DFT results

With r2SCAN+U, we obtain for In2UCl6 (P2_1/c, no. 14) a volume of 34 Å³/atom.
Calculations on Hg3Mg2Se5 (R3m) with SevenNet-0 (machine-learned potential) yield a volume of 29 Å³/atom.
With PET-MAD-S 1.6 (machine-learned potential), we obtain for TiSiC2 (P-4m2) a volume of 12 Å³/atom.
With r2SCAN, we obtain for NiRhIr (C2/m) a volume of 13 Å³/atom.